First-principles data

| Formula | Space group | Functional | Result |
|---|---|---|---|
| Ga4Se2TeS3 | P1 | r²SCAN | unit cell volume 247.9 Å³; number of formula units Z 1 |
| CaAg₁₀Al₂ | Fmmm | r²SCAN | cell volume 956.3 Å³; number of atoms in the cell 52 |
| FeCoP₂ | Pmn2₁ | r²SCAN | conventional cell volume 89.28 Å³; number of atoms in the cell 8 |
| PdCo₂Si₆ | P3̄m1 | r²SCAN | unit cell volume (9 atoms) 121.7 Å³ |